Simulation summary

Task: estimate the mTASK result for the rubidium lithium chromium hydride Rb2LiCrH6 (space group P-3m1, no. 164) (remark: another spin order may be lower).
Answer: magnetic moment 3.0 μB/formula unit

Task: estimate the HSE06 result for VKS2O8 (space group C2/m, no. 12) (remark: other calculations of this phase find no net moment).
Answer: magnetic moment 2.00 μB per formula unit

Q: What does r²SCAN give for CaIr2O6 (space group P-31m)?
A: The magnetic moment is 0.00 μB/formula unit.

Q: What does HSE06 give for the magnesium gallium oxide MgGa2O4 (space group P4_122, no. 91)?
A: The magnetic moment is 0.00 μB/formula unit.

Q: What does r²SCAN give for Y9In3N2 (space group P-3m1) (remark: the magnetic order is undecided)?
A: The total spin moment is 1.88 μB/formula unit.

Q: What does r²SCAN+U give for YCu3Ti4O12 (space group Im-3) (remark: the magnetic order is undecided)?
A: The total magnetic moment per formula unit is 2.0 μB.

Task: estimate the r²SCAN result for the lanthanum platinum carbide LaPtC2 (space group Amm2, no. 38).
Answer: magnetic moment 0.00 μB/formula unit

Q: What does revTPSS give for L21 MnRu2Si (remark: in its own antiferromagnetic order)?
A: The total magnetic moment is 0.00 μB per formula unit.

Task: estimate the r²SCAN result for the magnesium cadmium tungsten nitride Mg2CdWN4 (space group Pc, no. 7).
Answer: net moment 0.00 μB/formula unit

Q: What does r²SCAN give for Ti10Al9 (space group I4/mmm)?
A: The magnetic moment per formula unit is 0.00 μB.

Task: estimate the HSEsol result for Cs2RbI3 (space group Cmcm).
Answer: net moment per formula unit 0.00 μB

Task: estimate the r²SCAN+rVV10 result for SiBiPo3 (space group R-3, no. 148).
Answer: total magnetic moment 0.00 μB per formula unit

Task: estimate the PBEsol result for the Fe-Co compound FeCo3 (space group Pmmm, no. 47) (remark: another spin order may be lower).
Answer: net magnetic moment 7.19 μB/formula unit

Q: What does r²SCAN give for the copper magnesium oxide Cu2MgO3 (space group Pmmn, no. 59)?
A: The magnetic moment is 0.00 μB per formula unit.

Q: What does r²SCAN give for Sr3Mg3CuTl2 (space group P-62m)?
A: The net magnetic moment is 0.92 μB/formula unit.

Task: estimate the r²SCAN result for the Fe-Co-Pt-Ni compound Fe3CoPt4Ni4 (space group Pmm2, no. 25) (remark: another spin order may be lower).
Answer: total spin moment 16.19 μB per formula unit

Task: estimate the rSCAN result for the Co-Ni-Ag compound Co3Ni2Ag (space group P-3m1, no. 164) (remark: another spin order may be lower).
Answer: total magnetic moment 7.00 μB per formula unit

Task: estimate the HSE06 result for Zn2Pt3O8 (space group P4332).
Answer: net magnetic moment 0.00 μB/formula unit

Task: estimate the r²SCAN result for the sodium chromium selenide NaCrSe2 (space group C2/m, no. 12) (remark: not the ground state).
Answer: total magnetic moment 0.00 μB per formula unit

Task: estimate the BEEF-vdW result for the calcium manganese iridium germanide CaMnIrGe2 (space group I-4m2, no. 119) (remark: other calculations of this phase find no net moment).
Answer: total spin moment per formula unit 2.62 μB

Q: What does HSE06 give for the lanthanum gallium phosphide La2GaP (space group Cmcm, no. 63)?
A: The net magnetic moment is 0.00 μB/formula unit.

Task: estimate the r²SCAN result for CaGeN2 (space group I-42d, no. 122).
Answer: magnetic moment per formula unit 0.00 μB

Q: What does r²SCAN give for the chromium titanium niobium nitride CrTi2NbN4 (space group I-4m2, no. 119) (remark: another spin order may be lower)?
A: The net magnetisation per formula unit is 2.96 Bohr magnetons.

Q: What does r²SCAN+rVV10 give for RuIn36Te18Se17 (space group P3m1, no. 156) (remark: the magnetic order is undecided)?
A: The total spin moment is 0.71 μB per formula unit.